DFT results

r2SCAN predicts that Cu migration by the interstitial mechanism in GeO2 (α-quartz, charge +1) (remark: this method missed its lab check) has a migration energy along the [0 0 1] direction of 0.23 eV. HSE06 on a learned potential's paths gives v_{Ba} migration in monoclinic BaTi2O5 (barium dititanate) (space group C2/m, monoclinic) (ion charge: 2, path: the easiest) a migration barrier of 2.48 eV. RPA+ on HSE06's orbitals predicts that Li_{i} migration in diamond-cubic germanium (q=+1) has a ΔE_m for three-dimensional migration of 0.47 eV. r2SCAN gives La_{i} migration in monoclinic hafnium oxide (q=+3) (remark: In r2SCAN a form with the displaced host atom further from the guest, or the host further rearranged, lies up to 0.1 eV below the lowest compact form) a migration energy along [1 1 0] of 2.03 eV and an upper bound to the energy barrier for migration in three dimensions of 2.79 eV. HSE06 on a learned potential's paths predicts that v_{Cd} migration in tetragonal SnGa2CdAs4 (space group I-42m, tetragonal) (ion charge: 2, path: the easiest) has a migration barrier of 2.89 eV. RPA+ on HSE06's orbitals predicts that He migration by the interstitial mechanism in ZnTe (zinc-blende, charge 0) (remark: this method missed its lab check) has a ΔE_m for three-dimensional migration of 0.59 eV. HSE06 predicts that Zn migration by the interstitial mechanism in Ga2O3 (β-phase, charge +2) (remark: this method missed its lab check) has a migration energy along the [0 1 0] direction of 0.66 eV. RPA+ on HSE06's orbitals gives P_{i} migration in 3C-silicon carbide (q=+1, unpaired electrons: 2) (remark: If the spin changes on the way, to 0 unpaired electrons, the barrier in HSE06 could be as low as 2.20 eV; The program warned of lost_moment; this method missed its lab check) a ΔE_m for three-dimensional migration of 2.22 eV. r2SCAN predicts that C_{i} migration in rhombohedral yttrium oxyfluoride (q=-2) (remark: At the highest saddle the closed shell isn't the lowest electronic state) has a migration energy barrier E_m parallel to the (0 0 1) plane of 2.53 eV and an upper bound to the energy barrier for migration in three dimensions of 3.02 eV. r²SCAN on a learned potential's paths gives v_{Al} migration in tetragonal Al3Ru2 (space group I4/mmm, tetragonal) (path: the easiest) a migration barrier of 0.92 eV. RPA+ on r²SCAN's orbitals gives O_{i} migration in fluorite-type calcium fluoride (q=-2) (remark: In r2SCAN a form with the displaced host atom further from the guest, or the host further rearranged, lies up to 0.1 eV below the lowest compact form; this method missed its lab check) a ΔE_m for three-dimensional migration of 1.55 eV. r2SCAN predicts that Al migration by the interstitial mechanism in TiO2 (rutile, charge +3) (remark: this method missed its lab check) has a migration energy along the [0 0 1] direction of 0.34 eV.